First-principles data

When CuNbS3 (Pnma) is calculated with r2SCAN+rVV10, the unit-cell volume is 389.8 Å³, the number of formula units Z is 4 and the volume per atom is 19.49 Å³.
When MgAgNiAl (F-43m) is calculated with LAK, the unit-cell volume is 244.2 Å³ and the number of formula units Z is 4.
When NbWMoSe$_6$ (P3m1, #156) is calculated with GFN1-xTB (tight binding) (remark: doubtful: it relaxed to a cell whose proportions differ from the given one's by over 8%), the unit-cell volume (9 atoms) is 167.2 Å³ and the volume per atom is 18.58 Å³.
When Li$_3$NbO$_3$ (Pm, #6) is calculated with r2SCAN meta-GGA, the unit-cell volume (Z = 10) is 618.8 Å³.
We ran PET-OMAD-S (machine-learned potential) on GaAl3N3As (P3m1) and found that its unit-cell volume (Z = 1) is 104.6 Å³.
When ZnSO$_3$ (Pnma, #62) is calculated with r2SCAN meta-GGA, the unit-cell volume (20 atoms) is 217.4 Å³ and the volume per atom is 10.87 Å³.
We ran DFT (PBEsol) on FeB-type HfSi and found that its unit-cell volume is 133.4 Å³ and its number of atoms in the cell is 8.
We ran DFT (PBEsol) on Ca$_2$MnN$_2$ (C2/m, #12) (remark: not the ground state) and found that its unit-cell volume (20 atoms) is 296.0 Å³ and its volume per atom is 14.80 Å³.
When Ti2AlN (P63/mmc) is calculated with DFT (PBEsol), the unit-cell volume (8 atoms) is 103.0 Å³ and the volume per atom is 12.87 Å³.
When MnFe2Ni (Pmmm) is calculated with DFT (PBE), the unit-cell volume (Z = 1) is 47.30 Å³ and the volume per atom is 11.83 Å³.
We ran r2SCAN meta-GGA on Y3Ta2N6 (I4/mmm) and found that its unit-cell volume is 302.1 Å³ and its number of atoms in the cell is 22.
When M'-YTaO4 (P2/c) is calculated with SevenNet-0 (machine-learned potential), the unit-cell volume is 152.6 Å³ and the number of formula units Z is 2.